DFT results

With r²SCAN+rVV10 with HSE06 band edges, we obtain for SiGe(110) [F-43m] deposited on Na2Se(110) [Fm-3m] a VBO (SiGe relative to Na2Se) of 2.24 eV and a CBO (SiGe relative to Na2Se) of 0.30 eV. With r²SCAN+rVV10 with HSE06 band edges, we obtain for Pnma GeSe(001) on C2/c LuNbO4(010) a VBO (GeSe relative to LuNbO4) of 3.42 eV and a CBO (GeSe relative to LuNbO4) of -0.449 eV. With r²SCAN+rVV10 with HSE06 band edges, we obtain for CuAlSe2(110) [I-42d] deposited on K2PdCl6(110) [Fm-3m] a VBO (CuAlSe2 relative to K2PdCl6) of 1.15 eV and a CBO (CuAlSe2 relative to K2PdCl6) of 1.32 eV. With r²SCAN+rVV10 with HSE06 band edges, we obtain for P4mm PbTiO3(100) on Fm-3m CaF2(110) a VBO (PbTiO3 relative to CaF2) of 3.65 eV and a CBO (PbTiO3 relative to CaF2) of -2.98 eV. Calculations on LiBr(100) [Fm-3m] deposited on CaGeN2(001) [I-42d] with r²SCAN+rVV10 with HSE06 band edges yield a VBO (LiBr relative to CaGeN2) of -1.28 eV and a CBO (LiBr relative to CaGeN2) of 0.845 eV. Calculations on Bi2Se3(0001) [R-3m] deposited on RbSmSe2(0001) [R-3m] with r²SCAN+rVV10 with HSE06 band edges (remark: 4f levels left out) yield a VBO (Bi2Se3 relative to RbSmSe2) of -0.81 eV. With r²SCAN+rVV10 with HSE06 band edges, we obtain for ZnGeAs2(110) [I-42d] deposited on AlAs(110) [F-43m] a VBO (ZnGeAs2 relative to AlAs) of 0.700 eV and a CBO (ZnGeAs2 relative to AlAs) of -0.258 eV. With r²SCAN+rVV10 with HSE06 band edges, we obtain for BN(0001) [P63/mmc] deposited on CaUO4(01-12) [R-3m] a VBO (BN relative to CaUO4) of 1.62 eV and a CBO (BN relative to CaUO4) of 3.55 eV.